ScZrFe2 (Fm-3m) by r²SCAN → interband ε2 (0.5 eV) 37, interband ε2 (0.75 eV) 30, interband ε2 (1 eV) 29, interband ε2 (1.25 eV) 39, interband ε2 (1.5 eV) 37, interband ε2 (2 eV) 25